First-principles data

Within PET-OMat-S (machine-learned potential), GdRu₂Ge₂ (I4/mmm, No. 139) is found to have a volume of the conventional unit cell of 182.4 Å³ and a number of formula units Z of 2.

Within DFT-PBEsol, Ag5Pt4Ni (Pmmm) is found to have a volume of the conventional unit cell of 153.2 Å³ and a number of atoms in the cell of 10.

Within DFT-PBEsol, Sr2Ag2ZrSe3S2 (C2/m) is found to have a volume of the conventional unit cell (Z = 2) of 469.8 Å³.

Ba₂MgB₂O₆ (R3̄m, No. 166) was studied in PET-OMAD-S (machine-learned potential), where its volume of the conventional unit cell (hexagonal axes) equals 405.4 Å³ and its number of atoms in the cell equals 33.

Within DFT-PBEsol, NaHgF₂ (R3̄m, No. 166) is found to have a volume of the conventional unit cell (hexagonal axes) of 192.4 Å³, a number of atoms in the cell of 12 and a volume per atom of 16.03 Å³.

Within DFT-r2SCAN, NiIrCuGe (F-43m) is found to have a volume of the conventional unit cell (16 atoms) of 200.3 Å³ and a volume per atom of 12.52 Å³.

Within DFT-PBEsol, IrMoO₅ (Amm2, No. 38) is found to have a volume of the conventional unit cell (14 atoms) of 180.9 Å³ and a volume per atom of 12.92 Å³.

Within DFT-PBEsol, AlB₄Sb₃As₂ (R3m, No. 160) is found to have a volume of the conventional unit cell (hexagonal axes) of 530.1 Å³ and a number of formula units Z of 3.

AgAlP₂O₇ (P2₁/c, No. 14) was studied in DFT-r2SCAN, where its volume of the conventional unit cell equals 489.7 Å³, its number of atoms in the cell equals 44 and its volume per atom equals 11.13 Å³.

Ba₄Fe₄O₁₁ (Amm2, No. 38) was studied in DFT-r2SCAN, where its volume of the conventional unit cell (38 atoms) equals 534.3 Å³.

Within PET-MAD-S 1.6 (machine-learned potential), YHfZr₂ (Cmmm, No. 65) is found to have a volume of the conventional unit cell of 198.0 Å³ and a number of formula units Z of 2.

V₃C (Immm, No. 71) was studied in DFT-r2SCAN, where its volume of the conventional unit cell equals 182.4 Å³ and its number of formula units Z equals 4.